DFT results

rev-vdW-DF2 gives a nanosheet of NbS₂H (bilayer, 180° twist, S on top of Nb) a binding energy of the two layers of 0.342 J/m².